Computed values

Task: estimate the r2SCAN result for cubic Lu$_2$BaO$_4$ (Fd-3m, cubic) (at 600 K).
Answer: median mean free path of heat carriers 39 nm, median group speed of heat-conducting phonon modes 2.3 km s⁻¹ and median lifetime of the phonons responsible for heat conduction 13 ps

Q: What does r2SCAN give for half-Heusler RhTiSb (F-43m, cubic) (at 600 K)?
A: The median mean free path of heat carriers is 49 nm, the median group speed of heat-conducting phonon modes is 2.7 km s⁻¹ and the median lifetime of the phonons responsible for heat conduction is 14 ps.

Task: estimate the r2SCAN+U result for trigonal PtFeSbO$_6$ (P-31c, trigonal) (at 300 K).
Answer: median mean free path of heat carriers 55 nm, median group speed of heat-conducting phonon modes 3.0 km s⁻¹ and median lifetime of the phonons responsible for heat conduction 16 ps

Task: estimate the r2SCAN+rVV10 result for orthorhombic AlYSe$_3$ (Cmc2$_1$, orthorhombic) (at 600 K).
Answer: median mean free path of heat carriers 24 nm, median group speed of heat-conducting phonon modes 2.0 km s⁻¹ and median lifetime of the phonons responsible for heat conduction 11 ps

Task: estimate the r2SCAN result for orthorhombic Gd$_2$SiO$_4$Te (Pbcm, orthorhombic) (at 600 K).
Answer: median mean free path of heat carriers 5.4 nm, median group speed of heat-conducting phonon modes 1.9 km s⁻¹ and median lifetime of the phonons responsible for heat conduction 3.3 ps

Task: estimate the r2SCAN+U result for MnGaAlO4 (Cmcm) (at 300 K).
Answer: median mean free path of heat carriers 41 nm, median group speed of heat-conducting phonon modes 3.6 km s⁻¹ and median lifetime of the phonons responsible for heat conduction 9.2 ps

Q: What does r2SCAN give for tetragonal ZnPr$_2$BaS$_5$ (I4/mcm, tetragonal) (at 300 K)?
A: The median mean free path of heat carriers is 18 nm, the median group speed of heat-conducting phonon modes is 2.4 km s⁻¹ and the median lifetime of the phonons responsible for heat conduction is 6.6 ps.

Task: estimate the r2SCAN result for Sm$_3$AgSiS$_7$ (P6$_3$, no. 173) (temp. 300 K).
Answer: median mean free path of heat carriers 28 nm, median group speed of heat-conducting phonon modes 2.3 km s⁻¹ and median lifetime of the phonons responsible for heat conduction 13 ps

Task: estimate the r2SCAN+rVV10 result for CaMgTe2 (R-3m) (at 300 K).
Answer: median mean free path of heat carriers 24 nm, median group speed of heat-conducting phonon modes 2.0 km s⁻¹ and median lifetime of the phonons responsible for heat conduction 12 ps

Task: estimate the r2SCAN+rVV10 result for K2S (Fm-3m) (at 300 K).
Answer: median mean free path of heat carriers 26 nm, median group speed of heat-conducting phonon modes 2.3 km s⁻¹ and median lifetime of the phonons responsible for heat conduction 8.9 ps

Q: What does r2SCAN give for SrSbO2F (P21/m) (at 300 K)?
A: The median mean free path of heat carriers is 13 nm, the median group speed of heat-conducting phonon modes is 2.3 km s⁻¹ and the median lifetime of the phonons responsible for heat conduction is 5.8 ps.

Q: What does r2SCAN+U give for ScMoO4 (Pbcn) (at 300 K)?
A: The median mean free path of heat carriers is 25 nm, the median group speed of heat-conducting phonon modes is 3.5 km s⁻¹ and the median lifetime of the phonons responsible for heat conduction is 6.7 ps.

Q: What does r2SCAN give for K2ZnP2O7 (P42/mnm) (at 300 K)?
A: The median mean free path of heat carriers is 15 nm, the median group speed of heat-conducting phonon modes is 2.6 km s⁻¹ and the median lifetime of the phonons responsible for heat conduction is 5.3 ps.

Task: estimate the r2SCAN result for orthorhombic CrNdS$_3$ (Pnma, orthorhombic) (at 300 K).
Answer: median mean free path of heat carriers 37 nm, median group speed of heat-conducting phonon modes 2.8 km s⁻¹ and median lifetime of the phonons responsible for heat conduction 11 ps

Q: What does r2SCAN give for A15 Nb3Pt (Pm-3n) (at 600 K)?
A: The median mean free path of heat carriers is 14 nm, the median group speed of heat-conducting phonon modes is 2.5 km s⁻¹ and the median lifetime of the phonons responsible for heat conduction is 6.1 ps.

Task: estimate the r2SCAN result for cubic calcium pyrotantalate (Fd-3m, cubic) (at 300 K).
Answer: median mean free path of heat carriers 12 nm, median group speed of heat-conducting phonon modes 3.0 km s⁻¹ and median lifetime of the phonons responsible for heat conduction 4.3 ps